Computed values

[r2SCAN+rVV10] Tl2CdSnS4 (I-42m, tetragonal): occupied Sn 5s band center relative to the valence band maximum = -8.61 eV, electron occupation of the 5p subshell per tin atom = 2.0, electron occupation of the 3p subshell per sulfur atom = 4.7, occupied S 3p band center relative to the valence band maximum = -2.47 eV
[SG4] CuIn2SnBi (P3m1): formation energy = 0.07 eV/atom
[hybrid DFT (HSE06)] MgCd2Zn2Se5 (I-4m2): calculated band gap E_g = 2.02 eV
[BEEF-vdW] InBiO2 (P63/mmc, hexagonal), -3.6% biaxial strain in the (11-20) plane: lowest optical phonon frequency at Γ (imaginary shown as negative) = 27.86 1/cm
[r2SCAN+U] InMoO3 (P-1, triclinic): net magnetization = 0.00 Bohr magnetons per atom
[DFT (r2SCAN)] PtTiO4 (I41md, tetragonal): compression modulus = 247 GPa
[DFT (r2SCAN)] K3Cu2O4 (Cmcm, orthorhombic), at 300 K: v_median of heat carriers along the axis of smallest κ = 2.1 km s⁻¹, median τ_ph (heat carriers, lowest-κ direction) = 4.4 ps
[DFT (r2SCAN)] AgAuZnSiTe4 (I-4, tetragonal): highest Γ-point phonon frequency of the simulation cell = 335.2 1/cm, mixing enthalpy with respect to I-42m Au2ZnSiTe4 and I-42m Ag2ZnSiTe4 = 1.515 meV per atom
[r2SCAN+rVV10] MnC6S (Amm2, orthorhombic): net magnetization = 0.00 Bohr magnetons per atom
[DFT (r2SCAN)] MgCdInAsSe2 (P3m1, trigonal), (11-20) surface plane: surface ionization potential = 5.73 eV
[r2SCAN+rVV10] NiAs-type magnesium telluride, at 300 K: κ_L = 2.9 W/mK, κ_L (isotopically pure) = 3.0 W/mK, lattice thermal conductivity at a crystallite size of 100 nm = 2.3 W/mK, lattice thermal diffusivity = 1.9 mm²/s, constant-volume volumetric heat capacity ρc_v = 1.52 MJ/(m³ K), anharmonic phonon linewidth as a percentage of phonon frequency (weighted by heat capacity) = 4.6
[r2SCAN+rVV10] RbCeHgTe3 (Cmcm): largest spin magnetic moment in an atom-centered sphere = 1.05 Bohr magnetons, energy by which the best altermagnetic configuration is favored over the best non-altermagnetic one = -1.2 meV per magnetic atom
[DFT (r2SCAN)] K2NaPdF6 (I4/mmm, tetragonal): K-site V_zz = 0.59 ×10²¹ V/m², asymmetry parameter η of the K EFG tensor = 0.00, absolute value of the nuclear quadrupole coupling constant of potassium = 0.854 MHz, highest NQR transition frequency for K = 0.427 MHz, Na-site V_zz = -0.61 ×10²¹ V/m², asymmetry parameter η of the Na EFG tensor = 0.00
[DFT (r2SCAN)] YGa2 (P6/mmm, hexagonal): ħω_p,a = 5.0 eV, c-axis plasma frequency = 4.2 eV
[r2SCAN+U] orthorhombic LaTiO3 (Pnma): vibrational Helmholtz free energy at 50 K = 57 meV per atom, vibrational Helmholtz free energy at 100 K = 56 meV per atom, vibrational Helmholtz free energy at 200 K = 45 meV per atom, vibrational Helmholtz free energy at 298 K = 27 meV per atom, vibrational Helmholtz free energy at 600 K = -67 meV per atom, vibrational Helmholtz free energy at 1000 K = -248 meV per atom
[r2SCAN+rVV10] Tl3OsBr2Cl6 (C2/m, monoclinic): absolute value of the spin moment μ_S at the Os site (SOC included) = 1.35 Bohr magnetons
[hybrid DFT (HSE06)] C12H12Br4CuN2 (P-1, triclinic): calculated band gap E_g = 2.82 eV
[hybrid DFT (HSE06)] Hg2SnBr6 (P-1, triclinic): calculated band gap E_g = 2.39 eV
[r2SCAN with spin–orbit coupling] Te2O5 (tellurium pentoxide) (P21, monoclinic), electrons: 600 K Seebeck coefficient when doped to 1e+18 carriers per cubic centimeter = -634 uV/K, 600 K Seebeck coefficient when doped to 1e+19 carriers per cubic centimeter = -436 uV/K, 600 K Seebeck coefficient when doped to 1e+20 carriers per cubic centimeter = -243 uV/K, 600 K Seebeck coefficient when doped to 1e+21 carriers per cubic centimeter = -75 uV/K
[DFT (PBEsol)] L12 CrPt3: electronic DOS in a window of about ±0.4 eV centered on the Fermi energy = 1.088 states/eV per atom, spin polarisation in the vicinity of the Fermi level = 59.18 %, maximum site-projected spin moment = 2.652 Bohr magnetons, magnetocrystalline anisotropy energy (positive for an easy axis) = 0.000 meV per atom, volumetric magnetocrystalline anisotropy K_mc (positive for easy axis, negative for easy plane) = 0.000 MJ/m³, atomic orbital magnetic moment (most magnetic element) = 0.140 Bohr magnetons [measured: ordered moment 2.22 μB (for Cr, 300 K, ordered alloy)]
[DFT (r2SCAN)] CuMgP4O12 (C2/c, monoclinic): pressure coefficient dω/dp of the highest optical phonon = 4.5 cm-1/GPa, mode Grüneisen parameter of the highest-frequency phonon = 0.23, minimum mode Grüneisen parameter for frequencies at or above 50 cm-1 = -0.1, bulk modulus (K) = 67 GPa
[DFT (r2SCAN)] Sr8Rh3TiO16 (I-42m): electronic density of states at the Fermi level N(E_F) = 0.32 per eV per atom
[DFT (r2SCAN)] Fe2ZnC (R-3m, rhombohedral): largest spin magnetic moment in an atom-centered sphere = 1.67 Bohr magnetons
[r2SCAN shifted to the HSE06 gap] Ba3Ga2ZrO8 (P-3m1, trigonal): refractive index extrapolated to infinite wavelength = 1.91, electronic dielectric constant = 3.65, 589 nm refractive index = 1.94, optical anisotropy Δn in the long-wavelength limit = 0.069, optical anisotropy Δn (589 nm) = 0.073, Abbe no. = 39
[r2SCAN+rVV10 with HSE06 band edges] rock-salt PaAs(100) on top of SnSe(010) (Cmcm) (remark: this method failed a lab check: a barrier's change between two metals on one substrate): Schottky barrier to the conduction band = -0.245 eV, Schottky barrier to the valence band = 0.735 eV
[DFT (r2SCAN)] GaSnIrS2 (Cm) (remark: signs depend on the cell's orientation): linear electrooptic coefficient r11 (ionic term) = -0.45 pm/V, linear electrooptic coefficient r21 (ionic term) = -0.18 pm/V, linear electrooptic coefficient r62 (ionic term) = 0.19 pm/V, linear electrooptic coefficient r23 (ionic term) = 0.13 pm/V, linear electrooptic coefficient r31 (ionic term) = 0.29 pm/V, linear electrooptic coefficient r53 (ionic term) = 0.22 pm/V
[DFT (r2SCAN)] DyPt2Ge2 (I4/mmm): optical dielectric constant (real part, 633 nm) = -3.4, imaginary part of the dielectric constant at a wavelength of 633 nm = 9.8
[PET-OMAD-S (machine-learned potential)] MgZrRh (P4/nmm), Pb substituting for Mg, 1 in 18: substitution energy E_sub = 0.46 eV
[r2SCAN+rVV10] Fr2AgSbI6 (Fm-3m, cubic): Fr-site V_zz = 0.00 ×10²¹ V/m², Ag-site V_zz = 0.00 ×10²¹ V/m², Sb-site V_zz = 0.00 ×10²¹ V/m², I-site V_zz = 50.7 ×10²¹ V/m², asymmetry parameter η of the I EFG tensor = 0.00, absolute value of the nuclear quadrupole coupling constant of iodine = 843 MHz
[DFT (PBEsol)] ThB2N (R-3m): mean atomic volume = 11.7 Å³ per atom
[r2SCAN with HSE06 band edges] CaGa2O4 (Pna21), Ni on Ga's site, site 4a at 0.15 0.24 0.35, in the growth that favours it most (remark: further charges may be stable): formation energy (E_F = E_g/2) = 1.15 eV
[DFT (PBEsol)] RbZn4P2As (P4/mmm, tetragonal): lowest optical phonon frequency at Γ (imaginary shown as negative) = -58.02 1/cm